Q: What does DFT (r2SCAN) give for Zn$_4$SeS$_3$ (Pmn2$_1$)?
A: The total magnetic moment per atom is 0.00 μB/atom.

Q: What does r²SCAN+rVV10 give for non-crystalline Ge–Te–Se (21 at.% Ge, 58 at.% Te and 21 at.% Se) (remark: a learned potential made the glass)?
A: The ρ is 5.197 g/cm^3, the elastic modulus is 20.219 GPa, the average coordination number is 2.513, the mean bond distance is 2.616 angstrom and the energy of formation ΔE$_f$ is 0.001 eV/atom.

Task: estimate the DFT (r2SCAN) result for NaCd$_2$Zn$_2$P$_3$ (R-3m) (300 K).
Answer: lattice component of thermal conductivity (κ$_l$) 3.1 W/m-K, lattice thermal conductivity without isotope scattering 3.2 W/m-K, κ$_{lat}$ (grain size 100 nm) 2.4 W/m-K, thermal diffusivity of the lattice 1.7 mm²/s, isochoric heat capacity Cv 1.85 MJ/(m³ K) and anharmonic linewidth/frequency (heat-capacity-weighted, %) 3.6

Task: estimate the EV93 result for carbon disulphide (Pbcn) (at 1.5 gigapascals) (remark: doubtful).
Answer: hole effective mass m$_h$* harmonically averaged over directions 1.028 m_0